First-principles data

DFT (r2SCAN) predicts that Al2SeS2 [I4_1md, tetragonal] has a volume of the unit cell (Z = 4) of 491.2 Å³.
r2SCAN+rVV10 gives Cs2CaScI6 [P-6m2, hexagonal] a volume of the unit cell (20 atoms) of 847.0 Å³.
DFT (r2SCAN) predicts that RbLiS [F-43m, cubic] has a volume of the unit cell of 359.7 Å³, a number of formula units Z of 4 and a volume per atom of 29.98 Å³.
DFT (PBEsol) gives Si3C [C2/m, monoclinic] a volume of the unit cell of 233.4 Å³ and a number of formula units Z of 4.
DFT (PBEsol) predicts that Li7TaO6 [R3, rhombohedral] has a volume of the unit cell (hexagonal axes) of 384.3 Å³, a number of formula units Z of 3 and a volume per atom of 9.151 Å³.
rigid-ion Morse (force field) predicts that Mg2GeSi2O8 [C2/m, monoclinic] has a volume of the unit cell (26 atoms) of 271.9 Å³.
r2SCAN+D3(BJ) gives Hf3S4Se2 [Cm, monoclinic] a volume of the unit cell of 420.6 Å³, a number of atoms in the cell of 18 and a volume per atom of 23.37 Å³.
DFT (PBEsol) gives BaSrPtGa [R3m, rhombohedral] a volume of the unit cell (hexagonal axes, 12 atoms) of 414.4 Å³.
r2SCAN+rVV10 predicts that SrGeO2(OH)2 [Fdd2, orthorhombic] has a volume of the unit cell (64 atoms) of 729.0 Å³.
DFT (r2SCAN) predicts that Li3Cu12InTi4Te16 [I-43m, cubic] has a volume of the unit cell (72 atoms) of 1867 Å³.
DFT (PBEsol) predicts that La2PtCuAl4 [Amm2] has a volume of the unit cell of 325.4 Å³, a number of atoms in the cell of 16 and a volume per atom of 20.34 Å³.
optB86b-vdW gives IrSeI [P2_13, cubic] a volume of the unit cell of 261.8 Å³ and a number of formula units Z of 4.
SevenNet-l3i5 (machine-learned potential) predicts that MoSi2-type Hf2Cu has a volume of the unit cell of 112.3 Å³ and a number of formula units Z of 2.
WC predicts that SrSnPb2 [P4/mmm, tetragonal] has a volume of the unit cell of 120.0 Å³ and a number of atoms in the cell of 4.
DFT (PBEsol) predicts that HfTiCu [I4mm, tetragonal] has a volume of the unit cell (Z = 2) of 98.63 Å³ and a volume per atom of 16.44 Å³.
revPBE+D3(BJ) gives ordered Ge0.5Si0.5O2 [Cmmm, orthorhombic] a volume of the unit cell (12 atoms) of 104.4 Å³.
DFT (PBEsol) gives NiPt [Imm2] a volume of the unit cell (16 atoms) of 205.8 Å³.
DFT (r2SCAN) predicts that AuHg2AlS4 [I-42m, tetragonal] has a volume of the unit cell (Z = 2) of 373.3 Å³.
r2SCAN+rVV10 gives MgHgSe2 [P-4m2] a volume of the unit cell (4 atoms) of 109.8 Å³.
MS-B86bl predicts that RbCuGaF6 [P312] has a volume of the unit cell of 155.7 Å³ and a number of formula units Z of 1.
SOGGA11 gives Ag2O [R-3m] a volume of the unit cell (hexagonal axes) of 271.2 Å³ and a number of formula units Z of 6.
r2SCAN+U predicts that gamma-Fe2SiO4 [Fd-3m] has a volume of the unit cell (Z = 8) of 561.7 Å³.
DFT (r2SCAN) predicts that Mn3AlB4 [Pmmm] has a volume of the unit cell of 71.36 Å³ and a number of formula units Z of 1.
r2SCAN+rVV10 gives Mg2HgS3 [Cmc2_1, orthorhombic] a volume of the unit cell (Z = 4) of 563.0 Å³.